Calculated properties

| Formula | Theory | Valence band offset ΔE$_v$ (positive if lower in CsPbF$_3$) [eV] | Conduction band offset ΔE$_c$ (positive if lower in CsPbF$_3$) [eV] |
|---|---|---|---|
| P4$_2$/mnm SnO$_2$ (100) grown on Pm$\bar{3}$m CsPbF$_3$ (100) | r2SCAN+rVV10 with HSE06 band edges | -2.61 | -2.52 |